Calculated properties

Compound; Symmetry; Theory; Result
Sr3LaBiCu2HgO10; P1, triclinic; r2SCAN+U; "5d orbital population per La atom (occupied states) 1.2; normalized first moment of the occupied La 5d projected density of states about EF -3.54 eV; 4f orbital population per La atom (occupied states) 0.2; normalized first moment of the occupied La 4f projected density of states about EF -2.67 eV; 6s orbital population per Bi atom (occupied states) 1.2; normalized first moment of the occupied Bi 6s projected density of states about EF -10.10 eV"
Ba2LaReO6; Fm-3m, cubic; r2SCAN meta-GGA; "5d orbital population per Re atom (occupied states) 4.2; normalized first moment of the occupied Re 5d projected density of states about EF -5.01 eV; 2p orbital population per O atom (occupied states) 4.9; normalized first moment of the occupied O 2p projected density of states about EF -4.33 eV"
Nb5Ru6Cu; Immm; r2SCAN meta-GGA; "4d orbital population per Nb atom (occupied states) 4.0; normalized first moment of the occupied Nb 4d projected density of states about EF -3.64 eV; 4d orbital population per Ru atom (occupied states) 7.3; normalized first moment of the occupied Ru 4d projected density of states about EF -3.45 eV; 3d orbital population per Cu atom (occupied states) 9.7; normalized first moment of the occupied Cu 3d projected density of states about EF -2.76 eV"
Ag3BrCl3; P2_1/m, monoclinic; r2SCAN+rVV10; "4d orbital population per Ag atom (occupied states) 9.8; normalized first moment of the occupied Ag 4d projected density of states about EF -2.74 eV; 4p orbital population per Br atom (occupied states) 5.4; normalized first moment of the occupied Br 4p projected density of states about EF -2.13 eV; 3p orbital population per Cl atom (occupied states) 5.5; normalized first moment of the occupied Cl 3p projected density of states about EF -3.26 eV"